Computed values

antifluorite Li2Te | PBEsol+D3(BJ) | volume of the unit cell 254.8 Å³ | number of formula units Z 4 | volume per atom 21.24 Å³
SiTe [Cmc2_1] | r2SCAN+rVV10 | unit-cell volume 229.9 Å³ | number of atoms in the cell 8
strontium zinc bismuth arsenide Sr2ZnBiAs [Cmc2_1] | PBEsol | volume of the conventional unit cell (Z = 4) 599.5 Å³
Ni4SeO3 [I-42m] | HSE06 | unit-cell volume (Z = 2) 188.3 Å³
Zn3In2S6 [P3m1] | SevenNet-l3i5+D3(BJ) (machine-learned potential) | unit-cell volume 236.8 Å³ | number of atoms in the cell 11
scandium phosphide ScP2 [P6/mmm] | PET-OMAD-S (machine-learned potential) | conventional cell volume 48.00 Å³ | number of formula units Z 1
Ti4NiAl7 [Immm] | MACE-MPA-0 (machine-learned potential) | unit cell volume 367.3 Å³ | number of atoms in the cell 24 | volume per atom 15.30 Å³
AsSe2 [C2/m] | r2SCAN+D4 | volume of the conventional unit cell 309.5 Å³ | number of atoms in the cell 12
ordered CuIn0.5Al0.5S1.5Se0.5 [P1] | HSE06 | cell volume 166.1 Å³ | number of atoms in the cell 8
Hf3Rh3Si2Ge [P-6] | MACE-MPA-0 (machine-learned potential) | unit-cell volume 145.2 Å³ | number of formula units Z 1
MnPt2Ga [Fm-3m] | HSE06 | volume of the unit cell 239.9 Å³ | number of formula units Z 4
CdZnSe2 [R3m] | PBEsol | volume of the unit cell (hexagonal axes) 302.3 Å³ | number of atoms in the cell 12
magnesium tin nitride MgSnN2 [R-3m] | r²SCAN | conventional cell volume (hexagonal axes) 134.3 Å³ | number of atoms in the cell 12
tungsten titanium oxide WTiO4 [I-4m2] | PET-OMAD-S (machine-learned potential) | volume of the conventional unit cell 131.2 Å³ | number of atoms in the cell 12
titanium vanadium tantalum germanide Ti2VTa3Ge3 [Amm2] | PBEsol | unit cell volume 281.9 Å³ | number of atoms in the cell 18
nickel scandium selenide NiSc2Se5 [C2/m] | r2SCAN+rVV10 | cell volume V (16 atoms) 376.0 Å³ | volume per atom 23.50 Å³
intermetallic Ag3CuIn2 [Pm] | HSE06 | unit cell volume (6 atoms) 109.8 Å³ | volume per atom 18.31 Å³
cerium boride CeB6 [Pm-3m] | optB88-vdW | unit-cell volume (7 atoms) 70.07 Å³
hafnium zirconium molybdenum nitride HfZrMoN3 [P3m1] | r²SCAN | cell volume 67.40 Å³ | number of formula units Z 1
intermetallic Zr3Nb3Ir2 [Pmm2] | r2SCAN-L | unit cell volume 147.4 Å³ | number of atoms in the cell 8
silver cadmium gallium telluride AgCd2GaTe4 [Pmn2_1] | r²SCAN | cell volume V 527.7 Å³ | number of atoms in the cell 16
intermetallic ThPb [I4_1/amd] | PET-MAD-S 1.6 (machine-learned potential) | volume of the unit cell (8 atoms) 243.3 Å³ | volume per atom 30.41 Å³
zirconium chromium boride ZrCrB4 [Cmmm] | r²SCAN | cell volume (Z = 4) 217.2 Å³
intermetallic BaCaZnBi2 [Cmc2_1] | r²SCAN | cell volume 667.3 Å³ | number of atoms in the cell 20